Calculations on Ta2WRu (#225) with r2SCAN meta-GGA yield a mean Fermi velocity of 4.726 10⁵ m/s, a shear modulus (Hill average) of 128.1 GPa, a Young's modulus (Hill average) of 331.3 GPa, an elastic constant C11 of 495.5 GPa, an elastic constant C12 of 153.5 GPa and an elastic constant C44 of 105.4 GPa.
Calculations on B2 CoGa (Pm-3m) (+3.6% uniaxial strain along [001]) with SCAN yield a mean Fermi velocity of 2.875 10⁵ m/s, an energy relative to the unstrained cell of 6.022 meV/atom and a uniaxial stress, positive in tension of 3.697 GPa.
With DFT (PBEsol), we obtain for NiAs-type scandium monotelluride (remark: doubtful) a mean Fermi velocity of 3.140 10⁵ m/s.
Calculations on Pt3Cd (Pm-3m) with AM05 (remark: doubtful) yield a mean Fermi velocity of 4.050 10⁵ m/s.
With vdW-DF3-opt1, we obtain for ZnAg (#129) (remark: doubtful) a mean Fermi velocity of 11.46 10⁵ m/s.
With r2SCAN meta-GGA, we obtain for YRhC2 (#38) (-1% [010] uniaxial strain) (remark: doubtful) a mean Fermi velocity of 3.669 10⁵ m/s.
Calculations on Ti3Al (trititanium aluminide) (#221) (with the lattice vectors of Ti3In) with DFT-LDA (remark: doubtful) yield a mean Fermi velocity of 1.689 10⁵ m/s.
Calculations on InSnSb2 (#166) with DFT (PBEsol) yield a mean Fermi velocity of 9.877 10⁵ m/s, a shear modulus (Hill average) of 21.77 GPa, a Young's modulus (Hill average) of 58.02 GPa, an elastic constant C11 of 88.03 GPa, an elastic constant C12 of 35.21 GPa and an elastic constant C13 of 50.16 GPa.
With HSE06 hybrid DFT, we obtain for ZrS (zirconium monosulfide) (#129) ((001) plane strained biaxially by +1%) (remark: doubtful) a mean Fermi velocity of 5.529 10⁵ m/s.
With DFT (PBEsol), we obtain for HfAgGa2 (#123) (with the lattice vectors of NbAgGa2) (remark: doubtful) a mean Fermi velocity of 7.104 10⁵ m/s.